Within DFT (r2SCAN), monoclinic NiCo2Se4 [C2/m] is found to have a maximum local magnetic moment of 0.93 μB, a spontaneous magnetization of 0.00 T, a magnitude of the spin polarisation P at the Fermi energy of 0.0 % and a lowest energy among non-FM spin configurations, referenced to FM of -41 meV per magnetic atom. Within r2SCAN+U+rVV10, tetragonal potassium hexachloromolybdate(IV) [I4/mmm, No. 139] is found to have a maximum local magnetic moment of 1.42 μB, a spontaneous magnetization of 0.00 T and a lowest energy among non-FM spin configurations, referenced to FM of -6 meV per magnetic atom.